GGA-PBEsol predicts that Y2PtZn [P4/mmm, No. 123] has a unit cell volume of 84.80 Å³, a number of atoms in the cell of 4 and a volume per atom of 21.20 Å³. PBE+U gives CaTb2FeO5 [I4/mcm, No. 140] a unit cell volume (36 atoms) of 480.6 Å³. GGA-PBEsol predicts that Rb2AuCl [R-3m] has a unit cell volume (hexagonal axes, Z = 3) of 452.2 Å³. GGA-PBE gives In5P4As [R3m, No. 160] a unit cell volume (hexagonal axes) of 811.7 Å³ and a number of formula units Z of 3. BLYP gives Ti5NbCo6 [Immm] a unit cell volume of 327.4 Å³, a number of atoms in the cell of 24 and a volume per atom of 13.64 Å³. SevenNet-0 (machine-learned potential) gives Ba2SrCaP2O [Cmme] a unit cell volume (28 atoms) of 765.3 Å³. r2SCAN meta-GGA gives LiNb2O5 [Pmmn, No. 59] a unit cell volume of 196.2 Å³ and a number of atoms in the cell of 16. DFT-LDA gives Cs2CO3 [P21/c] a unit cell volume (24 atoms) of 459.6 Å³. r²SCAN+rVV10 predicts that MnNbTe5 [P21/m, No. 11] has a unit cell volume (Z = 2) of 390.3 Å³ and a volume per atom of 27.88 Å³. SevenNet-l3i5 (machine-learned potential) predicts that Cs2PdF6 [P-3m1, No. 164] has a unit cell volume of 179.4 Å³ and a number of formula units Z of 1. rev-vdW-DF2 predicts that VMo3S8 [P-6m2, No. 187] has a unit cell volume of 211.8 Å³, a number of atoms in the cell of 12 and a volume per atom of 17.65 Å³. vdW-DF3-opt2 gives beta-InSe [P63/mmc] a unit cell volume (8 atoms) of 237.9 Å³ and a volume per atom of 29.74 Å³. r²SCAN+rVV10 gives HgZnTe2 [I-42d] a unit cell volume of 498.4 Å³ and a number of formula units Z of 4. r2SCAN meta-GGA predicts that TbCu2Ga3 [P6/mmm, No. 191] has a unit cell volume of 96.72 Å³ and a number of formula units Z of 1. GGA-PBE gives Na2BeCl4 [Fd-3m, No. 227] a unit cell volume of 1231 Å³ and a number of atoms in the cell of 56. r²SCAN+rVV10 gives Mo2IrCo [I4/mmm, No. 139] a unit cell volume (8 atoms) of 109.3 Å³.